Simulation summary

We ran r2SCAN+U on Cs₂Zn₃PuF₁₂ (C2/m) and found that its field gradient Vzz (Cs) is -0.42 ×10²¹ V/m², its field gradient's asymmetry (Cs) is 0.93, its quadrupole coupling size (Cs) is 0.035 MHz and its highest NQR line (Cs) is 0.007 MHz.